HSE06+TS gives 3R-NbS2 (space group R3m) (scheme: MBD-FI, parts: layers) an exfoliation energy in HSE06+TS of 37.3 meV/Å².